With DFT (PBE), we obtain for tetragonal Cs2S (P42/mnm, no. 136) a volume of the unit cell of 335.5 Å³ and a number of atoms in the cell of 6.

With DFT (PBE), we obtain for monoclinic In2Ag3Sn2 (C2/m, no. 12) a volume of the unit cell (Z = 2) of 317.6 Å³ and a volume per atom of 22.68 Å³.

With DFT (PBEsol), we obtain for rock-salt KF a volume of the unit cell of 149.4 Å³ and a number of atoms in the cell of 8.

With r2SCAN meta-GGA, we obtain for orthorhombic Mg2SiSe4 (Pna21, no. 33) a volume of the unit cell (Z = 4) of 737.2 Å³.